DFT results

[DFT-LDA] Pb2 Se1 Te1 (R-3m): cell volume V (hexagonal axes) = 353.7 Å³, number of formula units Z = 3
[EAM (force field)] Ag1 Fe1 Pt2 (P4/mmm): unit-cell volume (4 atoms) = 56.60 Å³
[PET-OMat (a learned potential that was trained on PBE), at its own relaxed structure and not DFT's] tetragonal USi2: unit cell volume = 214.6 Å³, number of formula units Z = 4
[GGA-PBEsol] KLaPbF6 (P3): cell volume V = 138.0 Å³, number of formula units Z = 1
[r²SCAN] Bi8 Te3 (R-3m): unit cell volume (hexagonal axes) = 1199 Å³, number of formula units Z = 3
[r²SCAN] Bi2 Ta1 Ti5 (P4/mmm): volume of the conventional unit cell = 150.8 Å³, number of formula units Z = 1
[HSE] K1 Na1 O4 W1 (I-4): volume of the conventional unit cell = 273.1 Å³, number of atoms in the cell = 14
[r²SCAN] Ag3 Cu3 In2 (R-3m): conventional cell volume (hexagonal axes) = 389.9 Å³, number of formula units Z = 3
[SevenNet-l3i5 (machine-learned potential)] FeNi5 (P-3m1): cell volume (Z = 1) = 65.70 Å³
[GGA-PBEsol] Co3 Ni2 (C2/m): unit cell volume = 103.8 Å³, number of formula units Z = 2
[GGA-PBEsol] Al2 In1 N3 Ti6 (C2/m): cell volume V (24 atoms) = 319.7 Å³
[PET-OMat-S (machine-learned potential)] O2 Si1 (R32): unit cell volume (hexagonal axes) = 442.8 Å³, number of formula units Z = 9